Simulation summary

With r2SCAN, we obtain for tetragonal TaNb2Mn (I4/mmm, No. 139) a distance to the convex hull of 103 meV per atom, a cohesive energy of 5.98 eV per atom, a D(EF) of 0.67 per eV per atom, a γ_band of 6.32 mJ/(mol K²), a density ρ of 10.86 g/cm3 and a spin-orbit-corrected formation energy per atom of 0.032 eV per atom.

Calculations on monoclinic Ti4MoBi (C2/m, No. 12) with r2SCAN yield a distance to the convex hull of 38 meV per atom, a cohesive energy of 4.57 eV per atom, a D(EF) of 0.54 per eV per atom, a γ_band of 7.62 mJ/(mol K²), a density ρ of 7.74 g/cm3 and a spin-orbit-corrected formation energy per atom of -0.110 eV per atom.

With r²SCAN+rVV10, we obtain for Y8Ga3Te4Se (R-3m) a distance to the convex hull of 37 meV per atom, a cohesive energy of 4.88 eV per atom, a D(EF) of 0.43 per eV per atom, a γ_band of 16.3 mJ/(mol K²), a density ρ of 5.76 g/cm3 and a spin-orbit-corrected formation energy per atom of -1.341 eV per atom.

With r²SCAN+rVV10, we obtain for Sr6AuN (C2/m) a distance to the convex hull of 60 meV per atom, a cohesive energy of 2.96 eV per atom, a D(EF) of 0.64 per eV per atom, a γ_band of 12.08 mJ/(mol K²), a density ρ of 3.93 g/cm3 and a spin-orbit-corrected formation energy per atom of -0.424 eV per atom.

With r2SCAN, we obtain for orthorhombic MgPtGa2 (Cmcm, No. 63) a distance to the convex hull of 0.0 meV per atom, a cohesive energy of 3.91 eV per atom, a D(EF) of 0.32 per eV per atom, a γ_band of 3.00 mJ/(mol K²), a density ρ of 8.75 g/cm3 and a spin-orbit-corrected formation energy per atom of -0.629 eV per atom.

With r2SCAN, we obtain for trigonal CaYPt2Ga2 (P-3m1, No. 164) a distance to the convex hull of 43 meV per atom, a cohesive energy of 4.93 eV per atom, a D(EF) of 0.55 per eV per atom, a γ_band of 7.80 mJ/(mol K²), a density ρ of 8.84 g/cm3 and a spin-orbit-corrected formation energy per atom of -1.037 eV per atom.

With r2SCAN, we obtain for tetragonal TiAgZnIn (P4mm, No. 99) a distance to the convex hull of 61 meV per atom, a cohesive energy of 3.00 eV per atom, a D(EF) of 0.31 per eV per atom, a γ_band of 2.88 mJ/(mol K²) and a density ρ of 7.99 g/cm3.

With r2SCAN, we obtain for LuNiGa4 (Cmcm) a distance to the convex hull of 0.0 meV per atom, a cohesive energy of 3.90 eV per atom, a D(EF) of 0.27 per eV per atom, a γ_band of 3.90 mJ/(mol K²) and a density ρ of 8.71 g/cm3.

With r2SCAN, we obtain for hexagonal CeZnIn (P6_3/mmc, No. 194) a distance to the convex hull of 37 meV per atom, a cohesive energy of 3.12 eV per atom, a D(EF) of 0.38 per eV per atom, a γ_band of 2.70 mJ/(mol K²) and a density ρ of 7.13 g/cm3.

Calculations on HgTi2Se4 (C2/m) with r²SCAN+rVV10 yield a distance to the convex hull of 76 meV per atom, a cohesive energy of 4.10 eV per atom, a D(EF) of 0.17 per eV per atom, a γ_band of 2.87 mJ/(mol K²), a density ρ of 5.33 g/cm3 and a spin-orbit-corrected formation energy per atom of -1.030 eV per atom.

Calculations on tetragonal CeOs2Si2 (I4/mmm, No. 139) with r2SCAN yield a distance to the convex hull of 0.0 meV per atom, a cohesive energy of 6.69 eV per atom, a D(EF) of 0.82 per eV per atom, a γ_band of 9.70 mJ/(mol K²), a density ρ of 11.11 g/cm3 and a spin-orbit-corrected formation energy per atom of -0.763 eV per atom.

With r2SCAN, we obtain for monoclinic ScAu6In (C2/m, No. 12) a distance to the convex hull of 29 meV per atom, a cohesive energy of 3.78 eV per atom, a D(EF) of 0.32 per eV per atom, a γ_band of 6.08 mJ/(mol K²), a density ρ of 15.33 g/cm3 and a spin-orbit-corrected formation energy per atom of -0.412 eV per atom.

Calculations on tetragonal ScHfRuZn (P4mm, No. 99) with r2SCAN yield a distance to the convex hull of 74 meV per atom, a cohesive energy of 5.10 eV per atom, a D(EF) of 0.44 per eV per atom, a γ_band of 4.16 mJ/(mol K²), a density ρ of 9.25 g/cm3 and a spin-orbit-corrected formation energy per atom of -0.564 eV per atom.

With r2SCAN, we obtain for orthorhombic Pd3CuZn (Cmcm, No. 63) a distance to the convex hull of 5 meV per atom, a cohesive energy of 3.87 eV per atom, a D(EF) of 0.30 per eV per atom, a γ_band of 3.60 mJ/(mol K²) and a density ρ of 10.76 g/cm3.

With r2SCAN, we obtain for cubic ScMgFe4 (F-43m, No. 216) a distance to the convex hull of 75 meV per atom, a cohesive energy of 4.08 eV per atom, a D(EF) of 0.66 per eV per atom, a γ_band of 9.30 mJ/(mol K²) and a density ρ of 5.52 g/cm3.

Calculations on tetragonal Ag3Au4 (I4/mmm, No. 139) with r2SCAN yield a distance to the convex hull of 43 meV per atom, a cohesive energy of 3.22 eV per atom, a D(EF) of 0.25 per eV per atom, a γ_band of 4.20 mJ/(mol K²), a density ρ of 14.97 g/cm3 and a spin-orbit-corrected formation energy per atom of -0.023 eV per atom.

With r2SCAN, we obtain for tetragonal Cu2CoGa (P4/mmm, No. 123) a distance to the convex hull of 53 meV per atom, a cohesive energy of 3.89 eV per atom, a D(EF) of 0.23 per eV per atom, a γ_band of 2.20 mJ/(mol K²) and a density ρ of 8.83 g/cm3.

With r2SCAN, we obtain for cubic LaYMgAl (F-43m, No. 216) a distance to the convex hull of 15 meV per atom, a cohesive energy of 3.63 eV per atom, a D(EF) of 0.60 per eV per atom, a γ_band of 5.68 mJ/(mol K²) and a density ρ of 4.28 g/cm3.

With r²SCAN+U, we obtain for SrCe3V4O16 (P-4m2) a distance to the convex hull of 0.0 meV per atom, a D(EF) of 0.56 per eV per atom, a γ_band of 31.9 mJ/(mol K²) and a density ρ of 4.60 g/cm3.

Calculations on Y2Fe2Al2C (C2/m) with r2SCAN yield a distance to the convex hull of 73 meV per atom, a cohesive energy of 4.96 eV per atom, a D(EF) of 0.41 per eV per atom, a γ_band of 6.86 mJ/(mol K²) and a density ρ of 4.87 g/cm3.

Calculations on tetragonal Sr2RhIr3As4 (P-4m2, No. 115) with r2SCAN yield a distance to the convex hull of 43 meV per atom, a cohesive energy of 4.91 eV per atom, a D(EF) of 0.42 per eV per atom, a γ_band of 10.0 mJ/(mol K²), a density ρ of 10.19 g/cm3 and a spin-orbit-corrected formation energy per atom of -0.715 eV per atom.

With r2SCAN, we obtain for rhombohedral MgGe2 (R-3m, No. 166) a distance to the convex hull of 127 meV per atom, a cohesive energy of 3.20 eV per atom, a D(EF) of 0.25 per eV per atom, a γ_band of 1.77 mJ/(mol K²) and a density ρ of 4.53 g/cm3.

Calculations on monoclinic BiScS2 (C2/c, No. 15) with r²SCAN+rVV10 yield a distance to the convex hull of 42 meV per atom, a cohesive energy of 4.66 eV per atom, a D(EF) of 0.13 per eV per atom, a γ_band of 1.16 mJ/(mol K²), a density ρ of 5.41 g/cm3 and a spin-orbit-corrected formation energy per atom of -1.424 eV per atom.

Calculations on monoclinic BaPdAg (C2/m, No. 12) with r2SCAN yield a distance to the convex hull of 73 meV per atom, a cohesive energy of 3.40 eV per atom, a D(EF) of 0.43 per eV per atom, a γ_band of 3.06 mJ/(mol K²) and a density ρ of 7.23 g/cm3.